Simulation summary

NbO2 (niobium dioxide) in C2/m, no. 12 by r2SCAN => phonon band centre 366 cm⁻¹, Debye temperature from the mean phonon frequency 702 K, largest frequency gap in the phonon band structure 136 cm⁻¹, vibrational zero-point energy 68.1 meV/atom, cV(298 K) 0.456 J g⁻¹ K⁻¹; vs experiment: NbO2 (tetragonal, I41/a): Debye temperature 597.1 K (298 K, from elastic constants, Hill average from single-crystal constants, ultrasonic pulse)
CsCeCdS3 in Cmcm, no. 63 by r²SCAN+rVV10 => ⟨q_Bader⟩(Cs) 0.83 e, ⟨q_Bader⟩(Ce) 1.87 e, ⟨q_Bader⟩(Cd) 0.78 e, ⟨q_Bader⟩(S) -1.16 e
RbLa(NH2)4 in C2/c, no. 15 by HSE06 => computed smallest direct band-gap energy Eg,dir 4.00 eV, computed band gap in the presence of spin-orbit coupling 3.85 eV
CaV4O8 in Cm by r²SCAN+U => largest spin magnetic moment in an atom-centered sphere 1.44 μ_B
ScFe4Al8 in I4/mmm, no. 139, neutral Sc-on-Fe antisite defect (Sc(Fe)), 26-atom supercell, referenced to the pure elements by MACE-MPA-0 (machine-learned potential) => E_form 2.00 eV
Cu2FeI4 in I-42m, no. 121 by HSE06 => atomic volume 33.0 A^3/atom
TbErI6 in C2, no. 5 by r²SCAN+rVV10 shifted to the HSE06 gap => static refractive index n(0) 2.09, optical dielectric constant 4.37, RI at 589 nm 2.18, birefringence in the long-wavelength limit 0.035, 589 nm birefringence 0.047, νd 16
VTeI in P2_1/m, no. 11 by r²SCAN+rVV10 => ⟨μ_spin(V)⟩ including induced moments 2 μ_B
BeZn4S5 in I-4m2 by HSE06 => electron effective mass m* 0.23 m₀
Fe3NiIr2 in Cmmm by r2SCAN => C44 164 GPa, C55 163 GPa, C66 155 GPa
FeV(PO4)2(OH)2 in P-1, no. 2 by r²SCAN+U => hole mass along an axis tilted 19° from [011] 3.2 m₀, hole effective mass at 14° from the normal to the bc plane 5.3 m₀, hole mass along an axis tilted 14° from [01−1] 10 m₀
CuCoCr2Te6 in P-62m, no. 189 by r²SCAN+rVV10 => atomic volume 25.5 A^3/atom
Sc2(SO3)3 in P6_3/m, no. 176 by r2SCAN => highest polar longitudinal optical phonon frequency 1131 cm⁻¹
BiAlO3 in Pnma, no. 62 by r2SCAN => electric field gradient Vzz at Bi -11.2 ×10²¹ V/m², electric field gradient asymmetry η at the bismuth nucleus 0.01, Bi quadrupolar coupling constant CQ (absolute value) 115 MHz, highest Bi NQR frequency 19.1 MHz, electric field gradient Vzz at Al 0.073 ×10²¹ V/m², electric field gradient asymmetry η at the aluminum nucleus 0.86
Mg2SbS in R-3m, no. 166 by r2SCAN => ε2^inter(3 eV) 2.1, ε2^inter(5 eV) 12
Co4N (tetracobalt nitride) in Pm-3m, no. 221 by r2SCAN => lowest optical phonon frequency at Γ (imaginary shown as negative) 139.5 cm⁻¹
HfSe2 on HfS2 by r²SCAN+rVV10 with HSE06 band edges (remark: this method failed a lab check: barrier for holes) => VBO (HfS2 relative to HfSe2) -0.997 eV
PdCu3 in I4/mmm by r2SCAN => ε2^inter(3 eV) 9.3, ε2^inter(5 eV) 4.7
NbSiP in P4/nmm, no. 129, +3% [001]/[110] shear strain by r2SCAN => lowest optical phonon frequency at Γ (imaginary shown as negative) 123.2 cm⁻¹
Sc2Cu2Ga in P4/mbm by r2SCAN (remark: metallic, and in good metals electrons carry most of the heat) => bulk-to-shear modulus ratio 2.25, speed of longitudinal sound waves 5.24 km/s, transverse speed of sound 2.77 km/s, Debye sound velocity vD 3.09 km/s, θ_Debye 360 K, lower limit of lattice thermal conductivity 0.92 W/(m K)
Y4NiGa12 in Im-3m, no. 229 by r2SCAN => atomic volume 18.2 A^3/atom
Sr4LaMn5O13 in Pm, no. 6 by r²SCAN+U and HSE06 => highest polar longitudinal optical phonon frequency 768 cm⁻¹
alpha-alumina, Cl–vacancy defect pair (Cl(O)–Vac(Al)) by HSE06 (remark: Cl_O–v_Al can rearrange into a lower defect) => (+1/0) level relative to the valence band maximum 1.31 eV, (+1/0) level's depth below the conduction band minimum 6.79 eV, (0/-1) level relative to the valence band maximum 1.71 eV, (0/-1) level's depth below the conduction band minimum 6.40 eV, (-1/-2) level relative to the valence band maximum 2.06 eV, (-1/-2) level's depth below the conduction band minimum 6.04 eV
KAu4Sn6 in Fddd, no. 70 by r2SCAN => ⟨q_Bader⟩(K) 0.77 e, ⟨q_Bader⟩(Au) -0.89 e, ⟨q_Bader⟩(Sn) 0.46 e